{"formula": "LaEuN2", "sg": "R-3m", "xc": "r²SCAN+rVV10", "volume of the unit cell (hexagonal axes, 12 atoms) [Å³]": 206.6}
{"formula": "V5Zn", "sg": "Cmmm", "xc": "r2SCAN meta-GGA", "volume of the unit cell (Z = 2) [Å³]": 159.8}
{"formula": "Hf3Cu2AuIn3", "sg": "I-4m2", "xc": "r2SCAN meta-GGA", "volume of the unit cell [Å³]": 367.7, "number of atoms in the cell": 18}
{"formula": "rock-salt calcium monoselenide", "sg": "Fm-3m, #225", "xc": "DFT (PBEsol)", "volume of the unit cell [Å³]": 202.8, "number of formula units Z": 4}
{"formula": "Sc5AsS4", "sg": "Immm, #71", "xc": "MACE-MPA-0 (machine-learned potential)", "volume of the unit cell (20 atoms) [Å³]": 364.7}
{"formula": "Cd2Ge2BiAs3", "sg": "C2, #5", "xc": "HSE06 hybrid DFT", "volume of the unit cell [Å³]": 438.6, "number of formula units Z": 2}
{"formula": "SrCa3Pd2Ni2As8", "sg": "Cm, #8", "xc": "r2SCAN meta-GGA", "volume of the unit cell [Å³]": 645.6, "number of atoms in the cell": 32, "volume per atom [Å³]": 20.17}
{"formula": "Rb2Ce3S6", "sg": "C2/m", "xc": "r²SCAN+rVV10", "volume of the unit cell (22 atoms) [Å³]": 691.2}